First-principles data

formula; space group; case; functional; remark; result
SrGaAlTe2S2; Pnc2, orthorhombic; -; r2SCAN+D3(BJ)-ATM; -; volume per atom 28.4 Å³/atom
film of MoSi2-type OsAl2(001) on ferroelectric orthorhombic HfO2(100); -; -; r2SCAN+rVV10; -; "ideal work of separation 2.26 J/m²; d_min (film–substrate) 1.79 angstrom; interface dipole Δ -1.33 eV"
BiTeSe; C2/m, monoclinic; -; r2SCAN + SOC; The undoped crystal's own electrons and holes change the coefficient by 10 μV/K or more up to 10¹⁹ per cm³ at 300 K, up to 10²⁰ at 600 K and up to 10²⁰ at 900 K, and the second set's often at heavier doping and lower temperature too. Those values, of which some even have their sign reversed, hang on the gap, and on giving electrons and holes the same relaxation time. r2SCAN usually makes a gap too narrow. HSE06 gives these bands a gap of 0.04 eV; "intrinsic thermopower along the most conductive direction at 300 K 179 μV/K; intrinsic thermopower along the most conductive direction at 600 K -170 μV/K; intrinsic thermopower along the most conductive direction at 900 K -173 μV/K; Seebeck coefficient α without doping (second most conductive axis, T = 300 K) -94 μV/K; Seebeck coefficient α without doping (second most conductive axis, T = 600 K) 179 μV/K; Seebeck coefficient α without doping (second most conductive axis, T = 900 K) 145 μV/K"
VMo8; I4/mmm, tetragonal; +1.6% biaxial strain in the (001) plane; HSE06; -; DOS near EF (about ±0.2 eV) 0.426 states/eV per atom